Computed values

We ran r²SCAN+rVV10 shifted to the HSE06 gap on C$_{20}$H$_{18}$F$_8$I$_2$N$_4$O$_2$ [P-1, no. 2] and found that its direct absorption onset at α = 1 μm⁻¹ is 4.78 eV, its calculated onset–gap separation (E$_{onset}$ − E$_{gap}$) is 0.04 eV, its direct absorption onset at α = 10 μm⁻¹ is 4.97 eV, its α$_{direct}$ at λ = 589 nm is 0.00 per μm and its theoretical maximum power conversion efficiency of a 0.5 μm thick solar cell from direct absorption is 0.0 %.